{"formula": "AuVCl6", "sg": "P21/c", "xc": "r2SCAN+U+rVV10", "unit cell volume [Å³]": 1559, "number of formula units Z": 8, "volume per atom [Å³]": 24.36}
{"formula": "HfV2WN4", "sg": "Pmm2", "xc": "r2SCAN meta-GGA", "unit cell volume [Å³]": 77.76, "number of atoms in the cell": 8}
{"formula": "Zn6S5Se", "sg": "P-4m2", "xc": "DFT (PBEsol)", "unit cell volume (Z = 1) [Å³]": 236.6}
{"formula": "Ag2SnS2Te", "sg": "Cmc21", "xc": "SevenNet-0 (machine-learned potential)", "unit cell volume [Å³]": 675.0, "number of formula units Z": 4, "volume per atom [Å³]": 28.13}
{"formula": "HfSe2S3", "sg": "Cmcm", "xc": "r2SCAN+rVV10", "unit cell volume (Z = 4) [Å³]": 577.7}
{"formula": "alumotantite (aluminum tantalate)", "xc": "HSE06 hybrid DFT", "unit cell volume (Z = 4) [Å³]": 239.3}
{"formula": "orthorhombic strontium bismuth titanate", "xc": "r2SCAN meta-GGA", "unit cell volume [Å³]": 1227, "number of atoms in the cell": 96}
{"formula": "ZnZrN2", "sg": "P63mc", "xc": "r2SCAN+rVV10", "unit cell volume (Z = 2) [Å³]": 97.68}
{"formula": "Be2CuInS4", "sg": "I-42m", "xc": "PET-MAD-S 1.6 (machine-learned potential)", "unit cell volume [Å³]": 280.6, "number of atoms in the cell": 16}
{"formula": "NaAgCl2", "sg": "R3m", "xc": "WC", "unit cell volume (hexagonal axes, Z = 3) [Å³]": 333.0, "volume per atom [Å³]": 27.75}
{"formula": "Mo4GeSi7", "sg": "Pmm2", "xc": "DFT-LDA", "unit cell volume [Å³]": 160.0, "number of formula units Z": 1}
{"formula": "IrSbTe", "sg": "Pca21", "xc": "MACE-MPA-0 (machine-learned potential)", "unit cell volume (Z = 4) [Å³]": 271.7}
{"formula": "Ca8SnGeP2", "sg": "I4/mmm", "xc": "DFT-LDA", "unit cell volume (24 atoms) [Å³]": 679.7}
{"formula": "GaAl3SbAs3", "sg": "P3m1", "xc": "r2SCAN meta-GGA", "unit cell volume [Å³]": 195.7, "number of formula units Z": 1}
{"formula": "GeSn8C", "sg": "R3m", "xc": "GFN1-xTB (tight binding)", "unit cell volume (hexagonal axes, Z = 3) [Å³]": 841.9, "volume per atom [Å³]": 28.06}
{"formula": "RuGe", "sg": "P6/mmm", "xc": "r2SCAN-L", "unit cell volume (6 atoms) [Å³]": 101.3}
{"formula": "Mg3Cu4Sn", "sg": "I4/mmm", "xc": "DFT-LDA", "unit cell volume [Å³]": 240.2, "number of formula units Z": 2}
{"formula": "TaNbC2", "sg": "P4/mmm", "xc": "optB88-vdW", "unit cell volume [Å³]": 45.21, "number of formula units Z": 1}
{"formula": "WMoN2", "sg": "P3m1", "xc": "DFT-LDA", "unit cell volume [Å³]": 156.6, "number of atoms in the cell": 16, "volume per atom [Å³]": 9.786}
{"formula": "Bi5Os2O12", "sg": "C2/m", "xc": "r2SCAN+rVV10", "unit cell volume (Z = 2) [Å³]": 549.1}
{"formula": "BaAlF6", "sg": "R-3m", "xc": "r2SCAN meta-GGA", "unit cell volume (hexagonal axes) [Å³]": 325.0, "number of atoms in the cell": 24, "volume per atom [Å³]": 13.54}
{"formula": "face-centered cubic ruthenium", "xc": "DFT-LDA", "unit cell volume (4 atoms) [Å³]": 52.75}
{"formula": "Pb2Mg2SeTe3", "sg": "Pmmm", "xc": "DFT (PBE)", "unit cell volume [Å³]": 243.7, "number of formula units Z": 1}
{"formula": "MgLu2B6", "sg": "P63/mmc", "xc": "MACE-MPA-0 (machine-learned potential)", "unit cell volume [Å³]": 190.7, "number of atoms in the cell": 18}